Calculations on PdCaTe [P-6m2] with r²SCAN yield an energy above hull (E_hull) of 105 meV/atom, an energy of cohesion of 4.00 eV/atom, a DOS at EF of 0.20 per eV per atom, a bare Sommerfeld coefficient of 1.38 mJ/(mol K²), a calculated density of 6.19 g/cm^3 and a ΔEf with SOC of -1.168 eV/atom.
Calculations on LaScZn17 [R3m] with r²SCAN yield an energy above hull (E_hull) of 20 meV/atom, an energy of cohesion of 1.98 eV/atom, a DOS at EF of 0.22 per eV per atom, a bare Sommerfeld coefficient of 9.9 mJ/(mol K²) and a calculated density of 7.26 g/cm^3.
Calculations on Y3Pt7Ag2 [R-3m] with r²SCAN yield an energy above hull (E_hull) of 103 meV/atom, an energy of cohesion of 5.68 eV/atom, a DOS at EF of 0.58 per eV per atom, a bare Sommerfeld coefficient of 16.4 mJ/(mol K²), a calculated density of 13.67 g/cm^3 and a ΔEf with SOC of -0.841 eV/atom.
As measured, Zn2Mg (η', distorted Ni2In (B8_2) type, P21/m) has a density of 4.34 g/cm³ (density from lattice constants, precipitate in Al-Zn-Mg alloy, electron diffraction). Calculations on C14 Zn₂Mg with r²SCAN yield an energy above hull (E_hull) of 0.0 meV/atom, an energy of cohesion of 1.72 eV/atom, a DOS at EF of 0.21 per eV per atom, a bare Sommerfeld coefficient of 1.53 mJ/(mol K²) and a calculated density of 5.36 g/cm^3.
Calculations on OsCoGd [Imma] with r²SCAN yield an energy above hull (E_hull) of 0.0 meV/atom, an energy of cohesion of 5.83 eV/atom, a DOS at EF of 0.52 per eV per atom, a bare Sommerfeld coefficient of 3.66 mJ/(mol K²), a calculated density of 13.16 g/cm^3 and a ΔEf with SOC of -0.220 eV/atom.
Calculations on RuFe₃Sc₂ [R-3m] with r²SCAN yield an energy above hull (E_hull) of 1 meV/atom, an energy of cohesion of 5.00 eV/atom, a DOS at EF of 0.51 per eV per atom, a bare Sommerfeld coefficient of 7.14 mJ/(mol K²) and a calculated density of 6.55 g/cm^3.
With r²SCAN, we obtain for Ti5Mn4Ag [P4/mmm] an energy above hull (E_hull) of 12 meV/atom, an energy of cohesion of 4.02 eV/atom, a DOS at EF of 0.74 per eV per atom, a bare Sommerfeld coefficient of 17.4 mJ/(mol K²) and a calculated density of 6.57 g/cm^3.
Calculations on Mo₂Ta₃ [R-3m] with r²SCAN yield an energy above hull (E_hull) of 0.0 meV/atom, an energy of cohesion of 7.20 eV/atom, a DOS at EF of 0.74 per eV per atom, a bare Sommerfeld coefficient of 8.70 mJ/(mol K²), a calculated density of 14.41 g/cm^3 and a ΔEf with SOC of -0.182 eV/atom.
With r²SCAN, we obtain for Zn₂MgBaGe₂ [P-3m1] an energy above hull (E_hull) of 49 meV/atom, an energy of cohesion of 2.80 eV/atom, a DOS at EF of 0.16 per eV per atom, a bare Sommerfeld coefficient of 2.22 mJ/(mol K²) and a calculated density of 5.52 g/cm^3.
Calculations on ZnTi₃CN [P-3m1] with r²SCAN yield an energy above hull (E_hull) of 68 meV/atom, an energy of cohesion of 5.74 eV/atom, a DOS at EF of 0.42 per eV per atom, a bare Sommerfeld coefficient of 5.94 mJ/(mol K²) and a calculated density of 5.33 g/cm^3.
With r²SCAN, we obtain for Sn5Bi [P6/mmm] an energy above hull (E_hull) of 148 meV/atom, an energy of cohesion of 2.95 eV/atom, a DOS at EF of 0.43 per eV per atom, a bare Sommerfeld coefficient of 6.18 mJ/(mol K²), a calculated density of 7.72 g/cm^3 and a ΔEf with SOC of 0.161 eV/atom.
Calculations on In₂Pt₇MgP₂ [I4/mmm] with r²SCAN yield an energy above hull (E_hull) of 73 meV/atom, an energy of cohesion of 5.01 eV/atom, a DOS at EF of 0.36 per eV per atom, a bare Sommerfeld coefficient of 10.2 mJ/(mol K²), a calculated density of 12.71 g/cm^3 and a ΔEf with SOC of -0.560 eV/atom.
Calculations on ZrHf₂C₃ [P-3m1] with r²SCAN yield an energy above hull (E_hull) of 3 meV/atom, an energy of cohesion of 7.93 eV/atom, a DOS at EF of 0.12 per eV per atom, a bare Sommerfeld coefficient of 1.74 mJ/(mol K²), a calculated density of 10.56 g/cm^3 and a ΔEf with SOC of -1.056 eV/atom.
With r²SCAN, we obtain for CuNiMn₂Sb₂ [R3m] an energy above hull (E_hull) of 2 meV/atom, an energy of cohesion of 3.62 eV/atom, a DOS at EF of 0.17 per eV per atom, a bare Sommerfeld coefficient of 2.34 mJ/(mol K²), a calculated density of 7.34 g/cm^3 and a ΔEf with SOC of -0.262 eV/atom.
With r²SCAN, we obtain for Ir₂VTa [P4/mmm] an energy above hull (E_hull) of 17 meV/atom, an energy of cohesion of 7.36 eV/atom, a DOS at EF of 0.59 per eV per atom, a bare Sommerfeld coefficient of 5.56 mJ/(mol K²), a calculated density of 17.14 g/cm^3 and a ΔEf with SOC of -0.644 eV/atom.
Calculations on Mg3Pd12Pt [P4/mmm] with r²SCAN yield an energy above hull (E_hull) of 24 meV/atom, an energy of cohesion of 4.11 eV/atom, a DOS at EF of 1.18 per eV per atom, a bare Sommerfeld coefficient of 44.3 mJ/(mol K²), a calculated density of 10.61 g/cm^3 and a ΔEf with SOC of -0.357 eV/atom.